Calculated properties

Q: What does r2SCAN give for melt-quenched amorphous Ni73Si27 (at.%) (remark: a learned potential made the glass; some cells are partly ordered; this method failed its lab check)?
A: The κ_L(300 K) is 0.91 W/m-K.

Q: What does r2SCAN give for melt-quenched amorphous Mo55Ni34Co11 (at.%) (remark: a learned potential made the glass; some cells are partly ordered; this method failed its lab check)?
A: The κ_L(300 K) is 0.84 W/m-K.